First-principles data

| formula | symmetry | case | theory | remark | result |
|---|---|---|---|---|---|
| C$_{32}$H$_{30}$Cl$_4$N$_4$O$_4$ | P$\bar{1}$, no. 2 | - | r2SCAN+rVV10 | - | electron effective mass at 8° from the a axis 1.6 m_0; conduction-band effective mass at 9° to the b direction 6.4 m_0 |
| LiCuVO4 | Imma | neutral Cu vacancy, Cu-rich | r2SCAN meta-GGA | - | formation energy without structural relaxation 4.03 eV; net moment change 2.9 μ_B |
| AuGeP | R3m | - | r2SCAN+rVV10 | - | ρ 7.76 g/cm^3; cohesion energy 3.90 eV/atom |
| PtAgB | R$\bar{3}$m, no. 166 | - | r2SCAN meta-GGA | metallic, and in good metals electrons carry most of the heat | Pugh's ductility index (B/G) 2.89; longitudinal sound velocity 3.78 km/s; transverse speed of sound 1.84 km/s; v$_m$ 2.07 km/s; Debye temperature T$_D$ 257 K; minimal lattice thermal conductivity (k$_{min}$) 0.72 W m⁻¹ K⁻¹ |
| Ge$_2$H$_{12}$B$_2$N$_2$ | P2$_1$/c, no. 14 | - | rVV10 | - | volume per atom 9.6 Å³/atom |
| SrLaTi2O6 | Pc | - | r2SCAN+U | - | mean Bader atomic volume of strontium 15.4 Å^3; mean Bader atomic volume of lanthanum 17.7 Å^3; mean Bader atomic volume of titanium 7.2 Å^3; mean Bader atomic volume of oxygen 12.5 Å^3 |
| Pd6InGa | P4/mmm | - | r2SCAN meta-GGA | - | n(Pd 4d) per atom summed over filled states 9.3; centroid of the occupied Pd 4d PDOS (E$_F$ = 0) -2.60 eV; n(In 5s) per atom summed over filled states 1.1; centroid of the occupied In 5s PDOS (E$_F$ = 0) -6.02 eV; n(In 5p) per atom summed over filled states 1.9; centroid of the occupied In 5p PDOS (E$_F$ = 0) -3.62 eV |
| Zr4RhCu | I422 | - | r2SCAN meta-GGA | - | width of the hyperbolic region 0.00 eV; mean imaginary dielectric constant ε₂ due to interband transitions at wavelengths of 800 to 2500 nm 65 |
| Na2UF6 | P321 | - | r2SCAN+U | - | elastic constant C$_{11}$ 78.2 GPa; elastic constant C$_{12}$ 51.2 GPa; elastic constant C$_{13}$ 35.0 GPa; elastic constant C$_{33}$ 143 GPa; elastic constant C$_{44}$ 23.5 GPa; elastic constant C$_{14}$ 4.1 GPa |
| Nb$_5$GaB$_2$ | I4/mcm, no. 140 | - | r2SCAN meta-GGA | - | interband part of Im ε(ω) at a photon energy of 3 eV 18; interband part of Im ε(ω) at a photon energy of 5 eV 12 |
| SbTe5 | P2/m | - | r2SCAN+rVV10 | - | unscreened free-carrier plasma energy ħω_p 5.94 eV; minimum unscreened plasma energy over polarizations 1.96 eV; lowest-energy plasmon 5.70 eV; negative of the ratio of the real to the imaginary part of the permittivity at 633 nm 1.2; solar-weighted absorptance of an optically thick sample 20 %; daylight transmittance of a 10 nm film 16 % |
| RbRuF6 | R-3m | - | r2SCAN + spin-orbit coupling | - | MAE per unit volume -0.42 MJ/m³; magnetic anisotropy energy (MAE) -0.34 meV per magnetic atom |
| In$_{11}$Ge$_{11}$Te$_{78}$ glass | - | - | r2SCAN with HSE06's shift | a learned potential made the glass | n (λ = 1550 nm) 4.467 |
| HfTiSb | P4/nmm, no. 129 | - | r2SCAN meta-GGA | - | hafnium electric field gradient (V$_{zz}$) -12.6 ×10²¹ V/m²; hafnium electric field gradient (EFG) asymmetry parameter 0.00; magnitude of C$_Q$(Hf) 1025 MHz; highest-frequency Hf NQR line 220 MHz; titanium electric field gradient (V$_{zz}$) 2.17 ×10²¹ V/m²; titanium electric field gradient (EFG) asymmetry parameter 0.00 |
| Na$_2$Mg$_2$(SO$_4$)$_3$ | C2/c, no. 15 | - | r2SCAN meta-GGA | - | volume per atom 12.5 Å³/atom |
| Li$_2$CeFeH$_8$ | P2/m, no. 10 | - | r2SCAN meta-GGA | - | real part of the dielectric function at 633 nm 6.2; imaginary relative permittivity (2nk) at 633 nm 2.1 |
| germanium (Ge) | - | (Al$_\text{Ge}$–Sb$_\text{Ge}$) defect complex | HSE06 hybrid DFT | shallow levels aren't counted | only stable charge state 0 e |
| MnAu2Ag6 | P-1 | -2% uniaxial strain along [100] | HSE06 hybrid DFT | - | electronic density of states near the Fermi level (within about 0.2 eV) 0.253 states/eV per atom; spin polarization ratio near the Fermi energy -6.91 %; maximum local spin moment 4.540 μ_B |
| ZrCoZnIn | F$\bar{4}$3m, no. 216 | - | r2SCAN meta-GGA | - | plasma frequency 1.93 eV; root mean square (RMS) electron velocity on the Fermi surface 3.05 ×10⁵ m/s; electrical resistivity times electron MFP 42.8 ×10⁻¹⁶ Ω m² |
| La$_5$Pt$_2$Sb | I4/mcm, no. 140 | - | r2SCAN meta-GGA | - | plasma frequency 2.17 eV; root mean square (RMS) electron velocity on the Fermi surface 2.59 ×10⁵ m/s; electrical resistivity times electron MFP 29.9 ×10⁻¹⁶ Ω m²; smallest intraband plasma frequency 1.65 eV; largest intraband plasma frequency 2.39 eV; resistivity scaling figure of merit ρλ for the best axis 25.7 ×10⁻¹⁶ Ω m² |
| orthorhombic calcium titanate | Pnma, no. 62 | point defect La$_\text{Ca}$, under the most favorable growth conditions for the defect | r2SCAN with HSE06 band edges | further charges may be stable; By its imaginary polar vibration the perfect crystal would distort at 0 K, and these numbers are for the undistorted form | ΔH$_f$ (E$_F$ = E$_{VBM}$ + E$_g$/2) -1.76 eV |
| Cs$_5$As$_6$F | P$\bar{6}$m2, no. 187 | - | r2SCAN+rVV10 | - | ρ 4.12 g/cm^3; E$_{hull}$ (compound itself excluded from the hull) 48 meV atom⁻¹; cohesion energy 2.86 eV/atom |
| orthorhombic disilicon dinitride oxide | - | copper diffusing interstitially, charge state 0, unpaired electrons: 1 | HSE06 hybrid DFT | - | barrier to migration in the [0 0 1] direction 0.28 eV |
| MgSnP2 | I-42d | O on P's site | r2SCAN with HSE06 band edges | - | zero-phonon energy for hole capture at a centre of charge -1 1.22 eV; lattice reorganization energy λ (h⁺ capture, initial q = -1) 0.38 eV; average phonon energy ⟨ħω⟩ for hole trapping at a defect of charge -1 28 meV; Huang–Rhys factor (lower bound) for hole capture in the -1 charge state 13.5; classical activation barrier to radiationless hole capture at a centre of charge -1 0.47 eV; peak photon energy emitted if hole capture by the -1 charge state is radiative 0.84 eV |